First-principles data

compound, space group, theory, mean atomic volume [Å^3/atom]
hexagonal TiCr6P4, P-6m2, r²SCAN, 12.7
rhombohedral Y8PtAs3Te4, R-3m, r2SCAN+rVV10, 26.9